## GaCuCl4 (I-4, tetragonal)
r2SCAN+D4+SOC results
remark: doubtful: it relaxed to a cell whose proportions differ from the given one's by over 8%
volume of the conventional unit cell (12 atoms): 287.5 Å³